{"compound": "scandium aluminate", "space_group": "R-3", "system": "(10-11) facet", "method": "DFT-r2SCAN", "surface energy [J/m²]": 1.7}
{"compound": "Ca₂Cu₂Al₃", "space_group": "C2/m", "system": "(2 0 -1) facet, top layer a half-occupied layer of Ca, then Al", "method": "DFT-r2SCAN", "surface energy [J/m²]": 1.0}
{"compound": "CaHf(BO₃)₂", "space_group": "R-3", "system": "(01-12) facet", "method": "DFT-r2SCAN", "surface energy [J/m²]": 0.8}
{"compound": "Be₁₅CoO₁₆", "space_group": "Cm", "system": "(0 2 1) facet", "method": "DFT-r2SCAN", "surface energy [J/m²]": 1.4}
{"compound": "Ga₈BiAs₇", "space_group": "F-43m", "system": "(3 1 1) facet", "method": "DFT-r2SCAN", "surface energy [J/m²]": 0.7}
{"compound": "SrPtAuAl₅", "space_group": "Imm2", "system": "(1 0 0) facet, top layer SrPtAuAl₅, then SrPtAuAl₅", "method": "DFT-r2SCAN", "surface energy [J/m²]": 1.2}
{"compound": "Ta₂MoCrN₄", "space_group": "P-6m2", "system": "(11-20) facet, film thickness 5.7 Å", "method": "DFT-HSE06", "remark": "doubtful: it includes the strain energy of another functional's geometry", "surface energy [J/m²]": 1.3}
{"compound": "Ti₅Si₄", "space_group": "Pnma", "system": "(0 3 1) facet", "method": "DFT-r2SCAN", "surface energy [J/m²]": 2.1}
{"compound": "KCrV₂O₇", "space_group": "P2/c", "system": "(1 1 -2) facet, top layer a half-occupied layer of O, then a half-occupied layer of O and O", "method": "r²SCAN+U", "surface energy [J/m²]": 0.8}
{"compound": "RbSn", "space_group": "I4₁/acd", "system": "(1 1 2) facet", "method": "DFT-r2SCAN", "remark": "perhaps lowered by a distortion", "surface energy [J/m²]": 0.2}
{"compound": "WC-type ZrS", "space_group": "P-6m2", "system": "(20-21) surface", "method": "r²SCAN+rVV10", "surface energy [J/m²]": 2.0}
{"compound": "As₄Te₄ICl₃", "space_group": "R3m", "system": "(10-17) facet", "method": "r²SCAN+rVV10", "surface energy [J/m²]": 0.3}
{"compound": "Nb₃MoRu₂", "space_group": "P4/mmm", "system": "(1 1 0) facet, film thickness 9.0 Å", "method": "rev-vdW-DF2", "remark": "doubtful: it includes the strain energy of another functional's geometry", "surface energy [J/m²]": 2.6}
{"compound": "MgNbO3", "space_group": "P-3c1", "system": "(01-14) surface", "method": "DFT-r2SCAN", "surface energy [J/m²]": 1.6}
{"compound": "defect chalcopyrite CdAl2S4", "space_group": "I-4", "system": "(100) surface", "method": "r²SCAN+rVV10", "surface energy [J/m²]": 0.8}
{"compound": "Li₂BaMg₂Si₂", "space_group": "R-3m", "system": "(0001) facet", "method": "r²SCAN+rVV10", "surface energy [J/m²]": 0.9}